Simulation summary

BaBiCu2Sb (P4/nmm) by r2SCAN+rVV10 → unsigned quadrupole coupling constant (QCC) of Bi 666 MHz, highest Bi NQR frequency 111 MHz, electric field gradient (EFG) V_zz at antimony nuclei 1.55 ×10²¹ V/m², electric field gradient asymmetry η at the antimony nucleus 0.00, unsigned quadrupole coupling constant (QCC) of Sb 20.4 MHz, highest Sb NQR frequency 6.11 MHz